Calculated properties

- Ba2Au7Bi in P-4m2: r²SCAN density 12.2 g/cm³
- Th3As4 in I-43d, at 300 K: r2SCAN+rVV10 cubic forces at classical thermal displacements percent of harmonic 14, four phonon percent of heat carrying phonons scattering 4, tunnelling percent of conductivity 4
- Na2H2S in I4/mmm: r²SCAN distance to the next valence band 0.00 eV
- gugiaite (Ca<sub>2</sub>BeSi<sub>2</sub>O<sub>7</sub>): r²SCAN rms displacement at 298 K (O, c) 0.077 Å, rms displacement at 298 K (O, perpendicular to c) 0.089 Å
- silicon diselenide in #14, T = 600 K: r2SCAN+rVV10 frequency below which heat is carried (50%) 36 cm-1, frequency below which heat is carried (90%) 150 cm-1
- MgZnS<sub>2</sub> in #33: r²SCAN density 3.02 g/cm³, energy above competing phases 23 meV/atom, cohesive energy 3.58 eV/atom
- La2NiRh2 in Cmce: r²SCAN mean Bader basin volume (La) 21.4 Å³, mean Bader basin volume (Ni) 17.3 Å³, mean Bader basin volume (Rh) 21.6 Å³
- CuMnFeTe<sub>4</sub> in #91: r²SCAN sizes of spin moments (with spin-orbit coupling, Mn) 3.91 μB, sizes of spin moments (with spin-orbit coupling, Fe) 2.82 μB, net spin moment (with spin-orbit coupling) 6.17 μB per formula unit
- Hf<sub>3</sub>S<sub>3</sub>Se<sub>2</sub>Te in #8: r2SCAN+rVV10 mean distance from Hf to its 6 nearest neighbours 2.658 Å
- Ba2In2O5 in P4/mmm: MACE-MPA-0 (machine-learned potential) formation energy -2.14 eV/atom
- CrNi3Pd12 in P4/mmm: r2SCAN+SOC spin magnetisation 0.15 T
- Nb3Pt4Ga2 in C2/m: r²SCAN bulk modulus 227 GPa